formula; symmetry; system; method; remark; result; experiment
monoclinic Au6In2Sn; C2/m; -; r2SCAN; -; "Drude plasma energy ħΩ_p 6.66 eV; Fermi velocity v_F (rms) 10.6 ×10⁵ m/s; product of resistivity and mean free path 12.3 ×10⁻¹⁶ Ω m²; ω_p,min 5.56 eV; max. plasma freq. 7.35 eV; best-axis ρλ 10.0 ×10⁻¹⁶ Ω m²"; -
(11-20) rhombohedral ordered Hg0.5Cd0.5Te surface; R3m; -; r2SCAN+rVV10; -; surface energy per unit area 0.31 J/m2; -
defect chalcopyrite HgGa2Se4; I-4; -; r2SCAN+rVV10; -; "mean phonon frequency ⟨ω⟩ for Hg atoms 63 cm⁻¹; mean phonon frequency ⟨ω⟩ for Ga atoms 176 cm⁻¹; mean phonon frequency ⟨ω⟩ for Se atoms 152 cm⁻¹"; -
hexagonal Na2O2; P-62m; -; LAK; -; ΔH_f -1.27 eV per atom; formation enthalpy -510 kJ/mol (hexagonal, 298 K)
cubic Br8MgRb6; Fm-3m; -; r2SCAN+rVV10; -; computed VBM–CBM gap 4.51 eV; -
Pt8PdAl2; P-1; neutral Pt vacancy (site 4 of 4), 33-atom cell; PBEsol; -; near-Fermi-level density of states (DOS, window half-width ≈ 0.4 eV) 0.733 states/eV per atom; -
Ta4Nb3; R-3m; -; r2SCAN; -; "5d-projected local density of states at the Fermi level per eV per tantalum atom 1.08; 4d-projected local density of states at the Fermi level per eV per niobium atom 1.02"; -
rhombohedral As4CdGa4S; R3m; Fe_Ga, at (0, 0, 0.6) on Wyckoff site 3a, growth optimized to form this defect; r2SCAN with HSE06 band edges; -; formation energy ΔE_f with the Fermi level at the center of the bandgap 0.64 eV; -
orthorhombic Ag2BaS4Sn; I222; -; r2SCAN; -; "E_hull 0.0 meV per atom; cohesive energy (E_coh) 3.79 eV per atom; density 4.90 g/cm3; formation energy E_f calculated with spin–orbit coupling (SOC) -0.928 eV per atom"; density 4.99 g/cm³ (orthorhombic, single crystal, X-ray density)
La2Ag2SnSi; P3m1; -; r2SCAN; -; compression modulus 69 GPa; -
P63/mmc C(0001) on F-43m CdTe(110); -; -; r2SCAN+rVV10 with HSE06 band edges; this method failed a lab check: a barrier's change between two metals on one substrate; "φ_Bn 0.431 eV; φ_Bp 0.860 eV"; -
monoclinic AlSiY2; P21/m; -; r2SCAN; -; "zz component of the Al electric-field-gradient tensor in its principal axis system 1.64 ×10²¹ V/m²; asymmetry parameter of the electric field gradient at Al 0.82; magnitude of C_Q(Al) 5.82 MHz; frequency of the uppermost Al NQR line 1.59 MHz; zz component of the Si electric-field-gradient tensor in its principal axis system -0.56 ×10²¹ V/m²; asymmetry parameter of the electric field gradient at Si 0.70"; -
cubic Cs2F6Ge; Fm-3m; -; r2SCAN; -; "5p-projected electron count per Cs site in the occupied bands 6.0; VBM-referenced center of mass of the occupied Cs 5p partial DOS -3.82 eV; 4s-projected electron count per Ge site in the occupied bands 0.5; VBM-referenced center of mass of the occupied Ge 4s partial DOS -5.92 eV; 4p-projected electron count per Ge site in the occupied bands 0.7; VBM-referenced center of mass of the occupied Ge 4p partial DOS -3.23 eV"; -
cubic F3PdTl; Pm-3m; -; sX-LDA; -; computed VBM–CBM gap 0.00 eV; -
monoclinic Cl6PRb; C2/c; -; r2SCAN+rVV10; -; mean atomic volume 24.6 A^3/atom; -
orthorhombic LaNi10Y; Pmmm; -; r2SCAN; -; "zz component of the La electric-field-gradient tensor in its principal axis system 6.70 ×10²¹ V/m²; asymmetry parameter of the electric field gradient at La 0.06; magnitude of C_Q(La) 33.4 MHz; frequency of the uppermost La NQR line 7.15 MHz; zz component of the Y electric-field-gradient tensor in its principal axis system 6.79 ×10²¹ V/m²; asymmetry parameter of the electric field gradient at Y 0.06"; -